Simulation summary

Compound & Space group & Case & Functional & Remark & Energy relative to the C2 order with 67% unlike pairs [meV/atom] \\
\hline
ZnHgAs$_2$P$_2$ & C2, No. 5 & ordering with C2 symmetry, 50% of pairs unlike & SCAN+rVV10 & doubtful: it includes the strain energy of another functional's geometry & 2.491 \\